DFT results

Crystal	Symmetry	Method	Remark	Total spin moment [μB/formula unit]
tetragonal CrNi₅	#123	DFT (PBEsol)	doubtful; another spin order may be lower	2.05